silver fluorosulfate (AgSO₃F) (P2₁) by r2SCAN -> net moment per formula unit 0.00 μB